Calculated properties

At the r²SCAN level, Fe9Ge3O16 (Pm) shows a volume of the unit cell of 292.6 Å³ and a number of formula units Z of 1.
At the HSE level, Ta3Ag2 (Fmmm) shows a volume of the unit cell (Z = 4) of 352.6 Å³.